crystal, symmetry, method, unit cell volume (4 atoms) [Å³], volume per atom [Å³]
ordered Hf0.5Zr0.5Au, P4mm, DFT (PBEsol), 76.35, 19.09